First-principles data

DFT (r2SCAN) gives In3Ru (No. 136) a mass density of 8.22 g/cm^3, an E_hull (compound itself excluded from the hull) of -241 meV/atom and a cohesive energy of 3.62 eV/atom.
r2SCAN+rVV10 gives CdAg2SiSe4 (No. 121) a mass density of 5.52 g/cm^3, an E_hull (compound itself excluded from the hull) of 30 meV/atom and a cohesive energy of 3.32 eV/atom.
r2SCAN+rVV10 predicts that amorphous SiTe (remark: a learned potential made the glass) has a ρ of 4.08 g/cm^3.
r2SCAN+rVV10 gives Nd3Bi2Se (P-3m1) a mass density of 8.23 g/cm^3, an E_hull (compound itself excluded from the hull) of 15 meV/atom and a density of states at the Fermi level of 0.30 per eV per atom.